compound, symmetry, method, result
Zr2MoC, P63/mmc, GGA-PBEsol, volume of the conventional unit cell 127.2 Å³; number of formula units Z 2
Sc5MnCo6, No. 71, r²SCAN, volume of the conventional unit cell (24 atoms) 352.6 Å³
Mg3Se2Te, No. 44, AM05, volume of the conventional unit cell (Z = 2) 344.2 Å³
InAu2SnBi, C2/m, HISS, volume of the conventional unit cell 499.3 Å³; number of formula units Z 4
CuBSe2, No. 156, PET-OMAD-S (machine-learned potential), volume of the conventional unit cell (4 atoms) 68.51 Å³
Ti3InN4, Pm-3m, PET-OMAD-S (machine-learned potential), volume of the conventional unit cell 81.57 Å³; number of formula units Z 1; volume per atom 10.20 Å³
LiGe, No. 141, GGA-PBEsol, volume of the conventional unit cell 368.8 Å³; number of formula units Z 12
CoMn, No. 156, CHGNet 0.3.0 (machine-learned potential), volume of the conventional unit cell (Z = 2) 42.31 Å³
defect chalcopyrite HgGa2Se4, -, r²SCAN, volume of the conventional unit cell 366.0 Å³; number of atoms in the cell 14
ZrTi2C, No. 12, GGA-PBEsol, volume of the conventional unit cell (Z = 2) 123.4 Å³; volume per atom 15.43 Å³
InGaP2, No. 123, PW91, volume of the conventional unit cell 83.12 Å³; number of formula units Z 1
BaPbZr2O6, No. 123, r²SCAN, volume of the conventional unit cell 146.5 Å³; number of formula units Z 1
KTlTeSe4, No. 8, MACE-MPA-0 (machine-learned potential), volume of the conventional unit cell 445.2 Å³; number of formula units Z 2; volume per atom 31.80 Å³
Y2Co3, No. 64, r²SCAN, volume of the conventional unit cell 361.4 Å³; number of atoms in the cell 20; volume per atom 18.07 Å³
WRu2Ni3Al4, P4mm, GGA-PBEsol, volume of the conventional unit cell (Z = 1) 126.3 Å³
TaW2Mo2, No. 42, EAM (force field), volume of the conventional unit cell 322.4 Å³; number of atoms in the cell 20; volume per atom 16.12 Å³
LiSrAuGe, F-43m, GGA-PBE, volume of the conventional unit cell 341.8 Å³; number of formula units Z 4
Hf3Sn2, No. 127, HSE, volume of the conventional unit cell 220.5 Å³; number of formula units Z 2; volume per atom 22.05 Å³
Ba2TiTaO6, No. 123, PBEsol+U, volume of the conventional unit cell (Z = 1) 132.0 Å³
Bi4S3Te3, No. 12, PBE+D3(BJ), volume of the conventional unit cell 606.2 Å³; number of atoms in the cell 20
Zn4In2AsPTe4, No. 25, r2SCAN+rVV10, volume of the conventional unit cell (Z = 1) 331.7 Å³
Ga5Te6, No. 12, HSE, volume of the conventional unit cell 573.8 Å³; number of atoms in the cell 22
Nb4RuRhAl6, No. 164, r²SCAN, volume of the conventional unit cell (12 atoms) 185.1 Å³; volume per atom 15.43 Å³
CrCu3As2, No. 115, MS-B86bl, volume of the conventional unit cell 84.55 Å³; number of formula units Z 1